Calculated properties

Within r2SCAN+SOC, RuCu₅ (space group P4/mmm) is found to have a cell volume V of 71.20 Å³ and a number of formula units Z of 1. KIF₃ (space group P4₂/mmc) was studied in GGA-PBE, where its cell volume V (20 atoms) equals 640.4 Å³. Within vdW-DF-cx, ZnSiN2 (space group P-6m2) is found to have a cell volume V (Z = 1) of 46.09 Å³. Within r²SCAN, Er₂WO₆ (space group P2/c) is found to have a cell volume V of 434.9 Å³, a number of atoms in the cell of 36 and a volume per atom of 12.08 Å³. CaMgMn₂Bi₄ (space group Pmm2) was studied in PET-OMat-S (machine-learned potential), where its cell volume V (8 atoms) equals 211.4 Å³. ZnIn₂GeO₆ (space group P-6m2) was studied in PBEsol+D3(BJ), where its cell volume V equals 118.3 Å³ and its number of formula units Z equals 1. Al₄P₃N (space group Pm-3m) was studied in LDA, where its cell volume V equals 111.6 Å³ and its number of formula units Z equals 1. Within PET-OMat-S (machine-learned potential), Ba₃ZrTi₂O₉ (space group Cmm2) is found to have a cell volume V (30 atoms) of 422.1 Å³ and a volume per atom of 14.07 Å³. scheelite-type CaMoO₄ (space group I4₁/a) was studied in LDA, where its cell volume V equals 296.2 Å³ and its number of atoms in the cell equals 24. Sr2SeS (space group P4/mmm) was studied in AM05, where its cell volume V equals 114.2 Å³ and its number of formula units Z equals 1. RuTi₃CN (space group Amm2) was studied in SOGGA, where its cell volume V equals 143.1 Å³, its number of atoms in the cell equals 12 and its volume per atom equals 11.93 Å³. Ti₂TaGe₂ (space group P4/mbm) was studied in optB88-vdW, where its cell volume V (10 atoms) equals 164.2 Å³. Within GGA-PBEsol, HgZn₅S₃Te₃ (space group P3m1) is found to have a cell volume V (Z = 1) of 292.5 Å³. Within PET-MAD-S 1.6 (machine-learned potential), CaAl2Si2-type BaCd2As2 (space group P-3m1) is found to have a cell volume V of 138.4 Å³ and a number of formula units Z of 1. HoGa2 (space group P6/mmm) was studied in r²SCAN, where its cell volume V equals 61.11 Å³ and its number of formula units Z equals 1. Within Stillinger-Weber (force field), ZnHg₅S₂Te₄ (space group P3m1) is found to have a cell volume V of 355.8 Å³ and a number of atoms in the cell of 12. Within HSE, Na₂CuN (space group Pnma) is found to have a cell volume V (Z = 4) of 242.7 Å³. Within r²SCAN, LuF₃ (space group Pm-3m) is found to have a cell volume V (Z = 1) of 74.31 Å³. Within GGA-PBE, TiSiC2 (space group P63mc) is found to have a cell volume V (Z = 2) of 94.46 Å³ and a volume per atom of 11.81 Å³. Cu₃CoO₆ (space group R3) was studied in r2SCAN+U, where its cell volume V (hexagonal axes) equals 275.4 Å³ and its number of atoms in the cell equals 30. Within GGA-PBEsol, TaRe (space group Cmmm) is found to have a cell volume V (4 atoms) of 63.60 Å³. TaNb₃Se₈ (space group P3m1) was studied in GFN1-xTB (tight binding), where its cell volume V equals 211.5 Å³ and its number of formula units Z equals 1. Within GAM, HfSiO₄ (space group I4₁/amd) is found to have a cell volume V (24 atoms) of 262.1 Å³. Within r²SCAN, K₃Pr₂SmO₆ (space group C2/m) is found to have a cell volume V (Z = 2) of 427.2 Å³.